DFT results

compound  symmetry  theory  volume of the conventional unit cell [Å³]  number of formula units Z  volume per atom [Å³]
Zn2STe  I-42d  HSE06  385.3  4  24.08